Calculations on V$_{2}$CSe$_{2}$ (R$\bar{3}$m) (lattice parameters set to Nb$_{2}$CSe$_{2}$ values) with PBEsol+DMFT yield an electronic specific heat coefficient of 5.505 mJ/(mol K²).
Calculations on Ti$_{3}$RhTe$_{6}$ (R$\bar{3}$) with DFT-r2SCAN yield an E$_{hull}$ of 37 meV per atom, a cohesive energy per atom of 4.06 eV per atom, a total DOS at the Fermi energy of 0.55 per eV per atom, a band value of the electronic specific heat coefficient of 12.9 mJ/(mol K²), a density ρ of 6.87 g/cm3 and a formation energy per atom including spin-orbit coupling of -0.744 eV per atom.